DFT results

ZnAs2O4 (P21/c), Dy on Zn's site
functional: r²SCAN+rVV10 with HSE06 band edges
remark: 4f levels left out
(+/0) level relative to the valence band maximum: 3.48 eV
(+/0) level's depth below the conduction band minimum: 1.36 eV
(0/-) level relative to the valence band maximum: 3.63 eV
(0/-) level's depth below the conduction band minimum: 1.22 eV

spinel Sc2CdSe4, F dopant on a Se site (F_Se)
functional: r²SCAN+rVV10 with HSE06 band edges
(+/0) level relative to the valence band maximum: 1.34 eV
(+/0) level's depth below the conduction band minimum: 0.01 eV

calcium lanthanum silver telluride CaLaAgTe3 (P21/m), Ag-on-Ca antisite (Ag_Ca)
functional: HSE06
remark: further charges may be stable
(0/-) level relative to the valence band maximum: 0.03 eV
(0/-) level's depth below the conduction band minimum: 1.22 eV

MgHgCd2S4 (I-42m), Ni on Mg's site
functional: r²SCAN+rVV10 with HSE06 band edges
(+/0) level relative to the valence band maximum: 0.63 eV
(+/0) level's depth below the conduction band minimum: 1.59 eV
(0/-) level relative to the valence band maximum: 2.15 eV
(0/-) level's depth below the conduction band minimum: 0.06 eV

hexagonal lanthana (P-3m1), N dopant on an O site (N_O)
functional: r²SCAN
remark: N_O(+4) may not be converged; the host may rearrange around N_O(+2)
(4+/2+) level relative to the valence band maximum: 0.88 eV

HZO (Pc), H interstitial paired with a Sc dopant on a Hf site (H_i–Sc_Hf), ordered arrangement of the alloy atoms
functional: PBE0
(+/0) level relative to the valence band maximum: 0.92 eV
(0/2-) level relative to the valence band maximum: 4.61 eV

Rb2Pt3S4 (Fmmm), Pt vacancy, site 8e at 0.25 0.25 0
functional: r²SCAN+rVV10 with HSE06 band edges
remark: further charges may be stable
(-/2-) level relative to the valence band maximum: 1.25 eV
(-/2-) level's depth below the conduction band minimum: 1.12 eV

Li4TaNb3O12 (R3), F on O's site, site 9b at 0.01 0.38 0.47
functional: r²SCAN with HSE06 band edges
remark: further charges may be stable
(+/0) level relative to the valence band maximum: 4.27 eV

ScSb3Te6 (R-3m), Te-on-Sb antisite (Te_Sb)
functional: r²SCAN+rVV10 with HSE06 band edges
(+/-) level relative to the valence band maximum: 0.57 eV
(+/-) level's depth below the conduction band minimum: 0.41 eV

langasite-type NbAl3Ca3Si2O14, Pr dopant on a Ca site (Pr_Ca)
functional: r²SCAN with HSE06 band edges
remark: further charges may be stable; 4f levels left out
(+/0) level relative to the valence band maximum: 4.24 eV

W2O11P2 (Pnma), Cl dopant on an O site (Cl_O), Wyck. 4c, x/a = 0.49, y/b = 0.25, z/c = 0.11
functional: r²SCAN with HSE06 band edges
remark: further charges may be stable
(+/0) level relative to the valence band maximum: 3.14 eV
(+/0) level's depth below the conduction band minimum: 0.82 eV

Li2SrGeS4 (I-42m), Al on Ge's site
functional: r²SCAN with HSE06 band edges
(0/-) level relative to the valence band maximum: 0.68 eV
(0/-) level's depth below the conduction band minimum: 2.56 eV

MoNdO4Br (P-1), O interstitial (O_i)
functional: r²SCAN with HSE06 band edges
remark: further charges may be stable; 4f levels left out
(0/2-) level relative to the valence band maximum: 1.48 eV
(0/2-) level's depth below the conduction band minimum: 1.59 eV

Li4SeO5 (C2/c), N on O's site, site 4e at 0 0.37 0.25
functional: r²SCAN with HSE06 band edges
(0/-) level relative to the valence band maximum: 2.75 eV
(0/-) level's depth below the conduction band minimum: 2.06 eV

GeSiS3 (P21/c), Si vacancy
functional: HSE06
(0/2-) level relative to the valence band maximum: 1.19 eV
(0/2-) level's depth below the conduction band minimum: 1.71 eV
(2-/4-) level relative to the valence band maximum: 2.17 eV
(2-/4-) level's depth below the conduction band minimum: 0.72 eV

2H-molybdenum disulphide (P63/mmc), S vacancy defect paired with a C dopant on a S site (Vac_S–C_S)
functional: HSE06
(0/-) level relative to the valence band maximum: 0.82 eV
(0/-) level's depth below the conduction band minimum: 0.61 eV
(-/2-) level relative to the valence band maximum: 1.30 eV
(-/2-) level's depth below the conduction band minimum: 0.14 eV

strontium selenite (P21/c), H interstitial (H_i)
functional: r²SCAN+rVV10 with HSE06 band edges
remark: further charges may be stable
(+/-) level relative to the valence band maximum: 3.31 eV
(+/-) level's depth below the conduction band minimum: 2.58 eV

calcium thiocyanate (C2/c), Li dopant on a Ca site (Li_Ca)
functional: r²SCAN with HSE06 band edges
remark: further charges may be stable
(0/-) level relative to the valence band maximum: 1.03 eV
(0/-) level's depth below the conduction band minimum: 3.56 eV

monoclinic HfO2 (P21/c), C on O's site next to interstitial F
functional: PBE0
remark: C_O–F_i(+3) can rearrange into a lower defect; C_O–F_i(+1) can rearrange into a lower defect; C_O–F_i can rearrange into a lower defect
(3+/+) level relative to the valence band maximum: 3.24 eV

Se2S (C2), Cl dopant on a S site (Cl_S)
functional: r²SCAN+rVV10 with HSE06 band edges
(+/0) level relative to the valence band maximum: 0.50 eV
(+/0) level's depth below the conduction band minimum: 1.54 eV
(0/-) level relative to the valence band maximum: 1.18 eV
(0/-) level's depth below the conduction band minimum: 0.87 eV

2H-cuprous aluminate, H interstitial (H_i)
functional: DD-RSH-CAM
(+/0) level relative to the valence band maximum: 0.81 eV
(+/0) level's depth below the conduction band minimum: 3.54 eV
(0/-) level relative to the valence band maximum: 3.18 eV
(0/-) level's depth below the conduction band minimum: 1.17 eV

orthorhombic black phosphorus, P interstitial (P_i)
functional: HSE06
remark: further charges may be stable
(0/-) level relative to the valence band maximum: 0.02 eV

hafnon (hafnium silicate), P dopant on a Si site paired with an Al dopant on a Si site (P_Si–Al_Si)
functional: PBE0
remark: Al_Si–P_Si(-2) has rearranged away from the named sites; Al_Si–P_Si(-4) has rearranged away from the named sites; some electrons of Al_Si–P_Si(-4) may be the host's own
(2-/4-) level relative to the valence band maximum: 7.16 eV

barium zincate (P3121), Ba-on-Zn antisite (Ba_Zn)
functional: DD-RSH-CAM
(2+/+) level relative to the valence band maximum: 1.27 eV
(2+/+) level's depth below the conduction band minimum: 4.17 eV
(+/0) level relative to the valence band maximum: 1.75 eV
(+/0) level's depth below the conduction band minimum: 3.69 eV